Calculated properties

crystal  space group  method  unit cell volume [Å³]  number of formula units Z  volume per atom [Å³]
trigonal MgZnSe2  P3m1, #156  PET-OMAD-S+D3(BJ) (machine-learned potential)  93.75  1  23.44